When Pr4Pt5Sr in Cmcm, no. 63 is calculated with BEEF-vdW, the unit cell volume is 1030 Å³ and the number of formula units Z is 4.
We ran GGA-PBEsol on AuKTe2 in P4/mbm, no. 127 and found that its unit cell volume (Z = 2) is 260.9 Å³ and its volume per atom is 32.61 Å³.
We ran r²SCAN on O3ZnZr in R3c, no. 161 and found that its unit-cell volume (hexagonal axes) is 350.4 Å³, its number of formula units Z is 6 and its volume per atom is 11.68 Å³.
We ran r²SCAN+rVV10 on Ir2Te6W in P-1, no. 2 and found that its unit cell volume is 470.2 Å³, its number of atoms in the cell is 18 and its volume per atom is 26.12 Å³.
We ran r²SCAN on Ba2GaSe3 in P21, no. 4 and found that its cell volume V (Z = 4) is 752.6 Å³.
When MnNi4As2 in P-421m is calculated with r²SCAN, the unit cell volume is 181.7 Å³, the number of atoms in the cell is 14 and the volume per atom is 12.98 Å³.
When Br2Cu3O4Ra2 in I4/mmm, no. 139 is calculated with r²SCAN, the unit cell volume (Z = 2) is 486.6 Å³.
We ran r²SCAN on Bi4CdGa4S in R3m, no. 160 and found that its volume of the conventional unit cell (hexagonal axes, 30 atoms) is 922.9 Å³ and its volume per atom is 30.76 Å³.
When O6Te2Ti in C2, no. 5 is calculated with HSE, the unit cell volume is 325.3 Å³ and the number of atoms in the cell is 18.
We ran r²SCAN on LiS8Sc5 in F-43m, no. 216 and found that its unit-cell volume is 1217 Å³ and its number of atoms in the cell is 56.
We ran BEEF-vdW on BaCF in C2/m, no. 12 and found that its cell volume is 268.3 Å³ and its number of formula units Z is 4.
We ran r²SCAN+rVV10 on C6H6ClCuNO3 in P-1 and found that its unit-cell volume (Z = 4) is 722.9 Å³.